Computed values

KScSe2 (R-3m) by PET-MAD-S 1.6 (machine-learned potential) → cell volume V (hexagonal axes, Z = 3) 313.4 Å³
CuHfF6 (I4/mmm) by DFT-r2SCAN → cell volume V (16 atoms) 258.2 Å³
Ti3Ru2Pd (P4/mmm) by DFT-r2SCAN → cell volume V (6 atoms) 88.86 Å³, volume per atom 14.81 Å³
SrRuGe3 (P6_3/mmc) by r²SCAN+rVV10 → cell volume V (Z = 2) 191.7 Å³, volume per atom 19.17 Å³